Calculated properties

Al5P3Sb2 (Cm)
functional: r²SCAN
conventional cell volume: 474.4 Å³
number of atoms in the cell: 20

Bi$_{2}$ScO$_{4}$Br (P4/mmm)
functional: vdW-DF-cx
cell volume: 129.2 Å³
number of formula units Z: 1

BaSe3 (P-421m)
functional: r2SCAN+rVV10
cell volume V (8 atoms): 226.2 Å³
volume per atom: 28.28 Å³

AgAuCu2In8 (I4/mmm)
functional: mBEEF
cell volume (24 atoms): 530.6 Å³